First-principles data

formula; symmetry; functional; result
InZn4Au3Sr2; P-4m2; r2SCAN meta-GGA; "interband ε2 (0.5 eV) 63; interband ε2 (0.75 eV) 39; interband ε2 (1 eV) 37; interband ε2 (1.25 eV) 30; interband ε2 (1.5 eV) 25; interband ε2 (2 eV) 14"
IrGd6O12; R-3; r2SCAN meta-GGA; net magnetic moment 0.00 μB/atom
Cd2MgBeTe2Se2; Cmm2; DFT (PBEsol); mean electron effective mass 0.13 m_e
Sn2Ni3Se2; R-3m; r2SCAN meta-GGA; "elastic constant (C11) 106 GPa; elastic constant (C12) 50.4 GPa; elastic constant (C13) 59.5 GPa; elastic constant (C33) 153 GPa; elastic constant (C44) 44.8 GPa; elastic constant (C14) -8.1 GPa"
V2IrPd; Pmmn; r2SCAN meta-GGA; volume 14.0 Å³/atom
Ir2Y2Ge; C2/c; r2SCAN meta-GGA; net magnetic moment 0.00 μB/atom
Ga3Pt4MgY2; P-4m2; r2SCAN meta-GGA; resistivity times mean free path along worst axis 22.3 ×10⁻¹⁶ Ω m²
SrPt2InSn; P21/m; r2SCAN meta-GGA; "nearest neighbours (Pt–Sn) 2.63 Å; nearest neighbours (Pt–In) 2.73 Å; nearest neighbours (Sr–Pt) 3.12 Å"